Computed values

IrCo5Al6 (Cmmm); PET-OMat-S (machine-learned potential); conventional cell volume: 288.2 Å³; number of atoms in the cell: 24
cubic HfIr3 (#221); DFT (LDA); cell volume: 59.58 Å³; number of atoms in the cell: 4; volume per atom: 14.90 Å³